With rVV10, we obtain for triclinic C46H54Si2 (P-1, no. 2) a longest distance from Si to its first shell of neighbours of 1.912 Å.